| Compound | Space group | Theory | Result |
|---|---|---|---|
| Hf2Zr3Se10 | C2/m | HSE06+D3 | volume of the conventional unit cell 773.1 Å³; number of formula units Z 2 |
| Mg2Ge2SbAs2P | C2, #5 | PET-OMAD-S (machine-learned potential) | conventional cell volume (16 atoms) 405.1 Å³ |
| fcc Pt | - | GFN1-xTB (tight binding) | cell volume 69.22 Å³; number of atoms in the cell 4 |
| Al6Cu3Ag | P3m1, #156 | mBEEF | cell volume (Z = 1) 151.8 Å³ |